Computed values

TbPtIn [#189]
functional: r²SCAN
states at the Fermi level: 0.81 per eV per atom

CuSc₆S₄ [#63]
functional: r²SCAN
states at the Fermi level: 0.52 per eV per atom